{"formula": "AlAg8", "sg": "C2/m", "xc": "EAM (force field)", "unit cell volume (Z = 2) [Å³]": 305.8}